Computed values

## ordered Ba$_{0.5}$Ca$_{0.5}$Hg (Fm$\bar{3}$m)
DFT-r2SCAN results
net spin moment: 0.00 Bohr magnetons per atom

## cesium potassium lead chloride (CsK$_2$PbCl$_5$) (Immm)
r2SCAN+rVV10 results
computed lowest direct energy gap with spin–orbit effects: 2.92 eV

## a-TiO$_2$, C atom occupying an O site, mean across sites
DFT-HSE06 results
remark: this method missed its lab check; a learned potential made the glass
-2 → -1 charge transition level above the valence band top, atoms fixed in the relaxed structure of charge state -2: 1.76 eV
vertical charge transition level below the CBM, charge -2 to -1: 2.48 eV

## strontium lutetium iron oxide (Sr$_3$LuFeO$_6$) (R$\bar{3}$c)
DFT-HSE06 results
computed smallest direct gap: 3.43 eV

## rubidium strontium titanium arsenide (Rb$_4$Sr$_2$TiAs$_4$) (Cc)
r2SCAN+rVV10 results
ΔH$_f$: -0.93 eV per atom

## M-yttrium orthotantalate (C2/c), O self-interstitial, Δμ at the growth limit of lowest defect ΔH$_f$
r2SCAN with HSE06 band edges results
E$_{form}$ (E$_F$ at midgap): 2.54 eV

## thorium silicide (Th$_3$Si$_2$) (P4/mbm)
optB86b-vdW results
ΔH$_f$: -0.67 eV per atom
observed: formation enthalpy = -284.9 kJ/mol, or -0.5906 eV/atom (tetragonal, 298 K)

## intermetallic ScNiAl (Pnma)
DFT-r2SCAN results
DOS at the Fermi level: 0.45 per eV per atom

## copper magnesium rhodium sulfide (Cu$_2$MgRh$_4$S$_8$) (R$\bar{3}$m)
DFT-r2SCAN results
r2SCAN-calculated gap in the absence of spin-orbit effects: 0.34 eV

## iron copper germanide (Fe$_2$CuGe$_2$) (Pmma)
DFT-r2SCAN results
remark: without LO-TO splitting
maximum zone-center phonon frequency (no LO-TO splitting): 345 cm^-1

## NaCaLaF6 (P3)
r2SCAN + spin-orbit coupling results
valence-band spin splitting: 0.00 meV
conduction-band spin splitting: 3 meV

## Mo$_2$AsS$_2$ (P2$_1$/m)
DFT-r2SCAN results
bare conduction-electron plasma energy E$_p$: 2.67 eV
lowest principal unscreened plasma frequency: 1.24 eV
lowest plasmon energy: 22.54 eV
total solar absorptance of an opaque surface: 57 %
daylight transmission at 10 nm thickness: 30 %
spectral width of the indefinite-permittivity range: 0.00 eV